DFT results

1. monoclinic K8O4Br in C2/m, no. 12: r²SCAN+rVV10 unit cell volume (26 atoms) 828.6 Å³
2. KGaGeS4 in I-4: DFT (PBEsol) unit cell volume (Z = 2) 356.6 Å³, volume per atom 25.47 Å³
3. L12 Co3Ta: MACE-MPA-0 (machine-learned potential) unit cell volume 48.78 Å³, number of atoms in the cell 4
4. cubic PbCd3Te4 in Pm-3m, no. 221: DFT (r2SCAN) (remark: doubtful) unit cell volume 238.6 Å³, number of formula units Z 1, volume per atom 29.83 Å³
5. monoclinic InCdTi10 in C2/m, no. 12: DFT (LDA) unit cell volume (Z = 2) 396.7 Å³
6. monoclinic Sn3TaTe6Se2 in Pm, no. 6: rev-vdW-DF2 unit cell volume (Z = 1) 359.7 Å³
7. tetragonal PtIrNiTa in I-4m2, no. 119: DFT (r2SCAN) unit cell volume (Z = 2) 114.6 Å³, volume per atom 14.32 Å³
8. tetragonal Ir8V in I4/mmm, no. 139: DFT (PBEsol) unit cell volume (Z = 2) 249.7 Å³, volume per atom 13.87 Å³
9. tetragonal TiHoGe in P4/nmm, no. 129: SevenNet-0 (machine-learned potential) unit cell volume (6 atoms) 125.4 Å³
10. V9Te5Se3 in P1: MACE-MPA-0 (machine-learned potential) unit cell volume (Z = 1) 337.2 Å³
11. cubic In3Ce in Pm-3m, no. 221: revPBE+D3 unit cell volume (4 atoms) 99.12 Å³
12. Tl2MnF6 in P-3m1: DFT (LDA) unit cell volume (Z = 1) 123.8 Å³, volume per atom 13.76 Å³
13. monoclinic V2LuO6 in C2/m, no. 12: DFT (PBEsol) unit cell volume (Z = 2) 252.7 Å³
14. orthorhombic SnHgK2Te2Se2 in Fmm2, no. 42: r²SCAN+rVV10 unit cell volume (Z = 4) 998.4 Å³
15. tetragonal Ag4SrGe3 in P4/mmm, no. 123: r²SCAN+D3(BJ) unit cell volume (8 atoms) 162.4 Å³
16. tetragonal dialuminum tritelluride in I4_1md, no. 109: PET-OMAD-S (machine-learned potential) unit cell volume (Z = 4) 697.3 Å³
17. cubic SnNiSc in F-43m, no. 216: hybrid DFT (HSE06) unit cell volume 230.5 Å³, number of formula units Z 4
18. monoclinic Zn5CdSTe4Se in Cm, no. 8: rev-vdW-DF2 unit cell volume (Z = 2) 666.3 Å³
19. rhombohedral MgSc2O in R-3m, no. 166: DFT (r2SCAN) unit cell volume (hexagonal axes) 206.9 Å³, number of atoms in the cell 12
20. rhombohedral ordered ZrW0.5Mo1.5 in R-3m, no. 166: PET-OMat-S (machine-learned potential) unit cell volume (hexagonal axes) 332.6 Å³, number of atoms in the cell 18
21. rhombohedral Ni4CaO8 in R-3m, no. 166: CHGNet 0.3.0 (machine-learned potential) unit cell volume (hexagonal axes, Z = 3) 477.7 Å³, volume per atom 12.25 Å³
22. CaMg14NiO16 in Pmmm: r²SCAN+U unit cell volume (32 atoms) 307.5 Å³, volume per atom 9.610 Å³
23. tetragonal TiZrSr2N4 in P4mm, no. 99: DFT (r2SCAN) unit cell volume 125.8 Å³, number of formula units Z 1, volume per atom 15.72 Å³
24. orthorhombic AlIn3Sb4 in Pmm2, no. 25: RPBE unit cell volume 289.1 Å³, number of formula units Z 1